| crystal | symmetry | functional | result |
|---|---|---|---|
| TiWSn₂ | P4/n | r2SCAN meta-GGA | unit cell volume 1724 Å³; number of atoms in the cell 80 |
| Fe3Pd | Immm | DFT (PBEsol) | unit cell volume 98.59 Å³; number of formula units Z 2 |
| Ti2NbSn | Ama2 | r2SCAN meta-GGA | unit cell volume 290.0 Å³; number of atoms in the cell 16; volume per atom 18.13 Å³ |
| YZr₂Ni₉ | R3̄m | r2SCAN meta-GGA | unit cell volume (hexagonal axes) 481.6 Å³; number of atoms in the cell 36 |